Computed values

NiIrPt2 [R3m] by DFT (r2SCAN) -> AFM ordering temperature (T<sub>N</sub>) 163 K, T<sub>ord</sub> (mean field) 226 K, θ<sub>CW</sub> 177 K, magnon bandwidth 190 meV, speed of the fastest magnons 19 km/s
WOCl<sub>3</sub> [P4<sub>2</sub>/mnm, no. 136] by r²SCAN+U+rVV10 -> AFM ordering temperature (T<sub>N</sub>) 10 K, T<sub>ord</sub> (mean field) 36 K, θ<sub>CW</sub> 31 K, magnon bandwidth 35 meV, speed of the fastest magnons 1.3 km/s, lowest magnon propagation speed 0.86 km/s
TcI2Cl2 [Immm] by r²SCAN+rVV10 -> AFM ordering temperature (T<sub>N</sub>) 48 K, T<sub>ord</sub> (mean field) 459 K, θ<sub>CW</sub> -508 K, magnon bandwidth 58 meV, speed of the fastest magnons 30 km/s, lowest magnon propagation speed 14 km/s